Within r2SCAN, with independent particles, Hf3AlC2 MAX phase in P63/mmc (gap: HSE06) is found to have a thickness for an optical density of 3 at 193 nm of 58 nm, a film's refractive index n at 193 nm of 1.82 and a film's extinction coefficient k at 193 nm of 1.86.